Calculated properties

When P5Ta3 (#63) is calculated with DFT (r2SCAN), the longest Ta bond length in the first coordination shell is 2.542 Å.